DFT-r2SCAN predicts that Cu6Pt5PdNi2Co2 (P1, No. 1) has a unit cell volume of 206.6 Å³ and a number of formula units Z of 1. DFT (LDA) gives Y2SbTe (R-3m, No. 166) a volume of the unit cell (hexagonal axes) of 332.2 Å³ and a number of formula units Z of 3. DFT-PBE gives Ga5InAs3Sb3 (Cm, No. 8) a unit cell volume (24 atoms) of 666.9 Å³. DFT-PBEsol gives Hf3Sr4O10 (I4/mmm, No. 139) a unit-cell volume of 484.5 Å³ and a number of formula units Z of 2.